DFT results

## B20 RuGe
r2SCANh results
volume of the unit cell (8 atoms): 113.0 Å³
volume per atom: 14.12 Å³

## CaMgCrO₄ in Fmm2, orthorhombic
PBEsol results
remark: not the ground state
volume of the unit cell: 304.7 Å³
number of atoms in the cell: 28

## ordered KBr₀.₅I₀.₅ in P4/mmm, tetragonal
PET-OMat-S (machine-learned potential) results
volume of the unit cell: 169.7 Å³
number of atoms in the cell: 4

## η-AuSn₄ in Ccce, orthorhombic
PBE results
volume of the unit cell: 534.0 Å³
number of formula units Z: 4

## Al in P6/mmm, hexagonal
SOGGA results
volume of the unit cell (1 atom): 18.16 Å³

## Rb₂Zn₃(SeO₃)₄ in P2₁/c, monoclinic
MS2 results
volume of the unit cell (84 atoms): 1490 Å³

## CdI2-type IrTe₂
PBE+D3(BJ) results
volume of the unit cell (Z = 1): 71.06 Å³
volume per atom: 23.69 Å³

## Zn6As3Br2Cl in I212121
r2SCAN+rVV10 results
volume of the unit cell (48 atoms): 1148 Å³